Calculated properties

According to r2SCAN, trigonal CaHf2P3 (space group P-3m1) has a colour CIELAB (L*) of 62, a colour CIELAB (a*) of -3, a colour CIELAB (b*) of -10 and a colour CIELAB (C*) of 10.
According to r2SCAN, orthorhombic La3CuAu3 (space group Imm2) has a colour CIELAB (L*) of 79, a colour CIELAB (a*) of 4, a colour CIELAB (b*) of 12 and a colour CIELAB (C*) of 12.
According to r2SCAN, Ta4Mn5Al (space group P4/mmm) has a colour CIELAB (L*) of 79, a colour CIELAB (a*) of 1, a colour CIELAB (b*) of 1 and a colour CIELAB (C*) of 1.
According to r2SCAN, trigonal Rh3Zn2Ga (space group P-3m1) has a colour CIELAB (L*) of 76, a colour CIELAB (a*) of -1, a colour CIELAB (b*) of -1 and a colour CIELAB (C*) of 2.